DFT results

Within r²SCAN, Pt4ZnAl3 (I4/mmm) is found to have a Drude plasma energy ħΩ_p of 6.63 eV, a root mean square (RMS) electron velocity on the Fermi surface of 8.91 ×10⁵ m/s, a ρ0 × λ of 11.7 ×10⁻¹⁶ Ω m², a lowest plasma frequency ωp of 5.23 eV, a maximum plasma frequency of 8.78 eV and a ρλ product along the best axis of 7.50 ×10⁻¹⁶ Ω m².
Within r²SCAN, Y2Pd3AlGe4 (P-4m2) is found to have an Y-4d N(EF) per eV per Y atom of 0.28, a Pd-4d N(EF) per eV per Pd atom of 0.14, an Al-3p N(EF) per eV per Al atom of 0.086, a Ge-4s N(EF) per eV per Ge atom of 0.031 and a Ge-4p N(EF) per eV per Ge atom of 0.19.
the HgCd2SeS2 (100) surface (Cmc21) was studied in HSE06, as a correction to r²SCAN+rVV10, where its surface ionisation energy (IE) of the most stable crystal face calculated with HSE06 equals 6.27 eV and its surface EA (HSE06) equals 4.83 eV.
ScPtAl (Pnma) was studied in HSEsol, where its formation enthalpy equals -1.28 eV per atom.
Within r²SCAN+U, Na2HgNiF6 (P21/c) is found to have a maximum sphere-projected spin moment of 1.74 μB and an altermagnetic stabilisation energy, min E_other − min EAM of -0.5 meV per magnetic atom.
Pd2InSn (Pmmn) was studied in r²SCAN, where its interband imaginary permittivity ε″ at 0.5 eV equals 54, its interband imaginary permittivity ε″ at 0.75 eV equals 36, its interband imaginary permittivity ε″ at 1 eV equals 26, its interband imaginary permittivity ε″ at 1.25 eV equals 13, its interband imaginary permittivity ε″ at 1.5 eV equals 8.1 and its interband imaginary permittivity ε″ at 2 eV equals 5.5.
Within r²SCAN, Sc2Cu3Ga (R-3m) is found to have a Sc-3d N(EF) per eV per Sc atom of 0.94, a Cu-3d N(EF) per eV per Cu atom of 0.12, a Ga-4s N(EF) per eV per Ga atom of 0.030 and a Ga-4p N(EF) per eV per Ga atom of 0.33.
Ba2Rh (P-3m1) was studied in mBEEF (remark: doubtful: it includes the strain energy of another functional's geometry), where its formation enthalpy equals -0.21 eV per atom.
Rb3SbSe3 (P213) was studied in r²SCAN+rVV10, where its mean net atomic charge of Rb from Bader analysis equals 0.80 e, its mean net atomic charge of Sb from Bader analysis equals 0.80 e and its mean net atomic charge of Se from Bader analysis equals -1.06 e.
Pr2Co2Al (Immm) was studied in r²SCAN, where its (ρλ)_max (worst transport axis) equals 29.9 ×10⁻¹⁶ Ω m² and its spin polarization of the current equals 38 %.
Potassium replacing barium in Ba2HfO4 (I4/mmm) (Δμ at the growth limit of lowest defect ΔHf) was studied in r²SCAN with HSE06 band edges, where its defect formation energy at mid-gap equals -0.60 eV.
Ca3CuGa3Ge2 (P-62m) was studied in r²SCAN, where its V/N equals 20.1 Å3/atom.
Within r²SCAN, the OsBe (10-10) surface (P-6m2) is found to have a surface formation energy of 2.48 J m-2.
Within PBEsol, CaRhNiGe2 (I-4m2) (on the lattice of CaRhNiSi2) is found to have a lowest q = 0 optical phonon frequency ν_opt (minus sign if imaginary) of 129.2 1/cm.
Within r²SCAN, WMnB2 (Amm2) (remark: metallic, and in good metals electrons carry most of the heat) is found to have a bulk/shear modulus ratio of 1.38, a longitudinal wave velocity of 6.93 km s⁻¹, a transverse speed of sound of 4.20 km s⁻¹, a Debye velocity of 4.64 km s⁻¹, a Debye temp. of 651 K and a minimum lattice thermal conductivity of 1.9 W/(m·K).
Within HSE06 + spin-orbit coupling, GaAs1−xSbx (x = 0.8125)/GaAs1−xSbx (x = 0.9375) on a (001) AlP0.1875Sb0.8125 substrate is found to have a barrier height for electrons going from the first layer to the second layer of 0.155 eV, a barrier height for holes going from the first layer to the second layer of -0.088 eV, a calculated energy gap of the first layer of 0.530 eV and a calculated energy gap of the second layer of 0.597 eV.
Within r²SCAN, MgCd2ZnO4 (Cm) is found to have a lattice parameter a of 12.46 Å, a lattice parameter b of 3.397 Å and a lattice constant c of 11.90 Å.
Within r²SCAN+D3(BJ)-ATM+SOC, the BaIrGa2 (10-10) surface (P63/mmc) (3.7 Å slab) is found to have a surface formation energy of 1.17 J m-2.
Ca2Co3O8 (P63mc) was studied in r²SCAN+U, where its conduction-band effective mass equals 2.60 mₑ.
Within r²SCAN+SOC, magnesium replacing indium in RuIn2 (P4/mmm) (1 out of 16) is found to have a substitution energy E_sub of -0.04 eV.
The (100) surface of BiMnO(AsO4) (P-1) was studied in r²SCAN+U, where its surface formation energy equals 0.48 J m-2.
Within M06-SX, BaNiCl6 (R-3m) (pressurized to 2 GPa) is found to have a calculated band gap Eg of 1.39 eV.
YbRu3B2 (P6/mmm) was studied in PBEsol+SOC (remark: 4f levels left out), where its calculated band gap Eg equals 0.00 eV.
Sr3LiPd3 (Cmcm) was studied in r²SCAN, where its N(E) within ~0.4 eV of EF equals 0.404 states/eV per atom, its Voigt–Reuss–Hill shear modulus equals 19.27 GPa, its Young's modulus E in the Hill approximation equals 50.41 GPa, its ν (Hill average) equals 0.308, its longitudinal acoustic velocity (polycrystalline average) equals 3.551 km s⁻¹ and its polycrystalline transverse sound velocity equals 1.870 km s⁻¹.